Computed values

Compound, Space group, Method, Remark, Energy relative to the ordered F-43m structure [meV atom⁻¹]
MgHfPtZn, P42/mmc, r2SCAN+SOC, doubtful: it includes the strain energy of another functional's geometry, 38.03